Computed values

Compound	Space group	Method	Electron effective mass [electron masses]
InSbO3	R3m	PBEsol	0.44
Bi2Si3S9	P63/m	TASK	0.99